Calculated properties

[r²SCAN] La3Ga5O12 (space group Ia-3d), temperature: 300: 4ph scattering rate Γ_4ph normalised by the total rate for heat-carrying modes at 300 K (BTE with r2SCAN force constants) = 3.1 %
[r²SCAN] LaCoN3 (space group P4bm), temperature: 300: 4ph scattering rate Γ_4ph normalised by the total rate for heat-carrying modes at 300 K (BTE with r2SCAN force constants) = 9.1 %, mean free path above which phonons carry half of the heat at 300 K (Boltzmann transport, r²SCAN) = 15.2 nm, relative increase in r²SCAN κ_lat at T = 300 K on removing phonon-isotope scattering = 0 %